Calculated properties

Formula & Symmetry & Functional & Remark & Result \\
\hline
K2CuCrF6 & Fm-3m, no. 225 & r2SCAN meta-GGA & - & max. atomic moment 2.49 μ_B; spontaneous magnetization 0.00 T; E(lowest non-FM order) − E(FM) -1 meV per magnetic atom \\
La2ZnVO6 & P2_1/c, no. 14 & r²SCAN+U & - & max. atomic moment 0.78 μ_B; spontaneous magnetization 0.10 T; E(lowest non-FM order) − E(FM) 1 meV per magnetic atom \\
AgMnF3 & R-3, no. 148 & r²SCAN+U & the magnetic order is undecided & max. atomic moment 4.24 μ_B; spontaneous magnetization 0.79 T; E(lowest non-FM order) − E(FM) 0.0 meV per magnetic atom \\
MnPtRh2Se6 & R-3 & r²SCAN+rVV10 & - & max. atomic moment 4.14 μ_B; spontaneous magnetization 0.00 T; E(lowest non-FM order) − E(FM) -38 meV per magnetic atom \\
Cs2FeO(AsO4) & C2/m & r²SCAN+U & - & max. atomic moment 3.74 μ_B; spontaneous magnetization 0.00 T; E(lowest non-FM order) − E(FM) -63 meV per magnetic atom \\
LaY2Ni9 & R-3m, no. 166 & r2SCAN meta-GGA & - & max. atomic moment 0.30 μ_B; spontaneous magnetization 0.11 T; abs((N_↑ − N_↓)/(N_↑ + N_↓)) at E_F 39 %; E(lowest non-FM order) − E(FM) 6 meV per magnetic atom \\
K2Co3V2O8(OH)2 & C2/m, no. 12 & r²SCAN+U & - & max. atomic moment 2.59 μ_B; spontaneous magnetization 0.00 T; E(lowest non-FM order) − E(FM) -6 meV per magnetic atom \\
Na2CrCl4 & Pbam & DFT (PBE) & - & max. atomic moment 3.39 μ_B; spontaneous magnetization 0.28 T; abs((N_↑ − N_↓)/(N_↑ + N_↓)) at E_F 100 %; E(lowest non-FM order) − E(FM) 2 meV per magnetic atom \\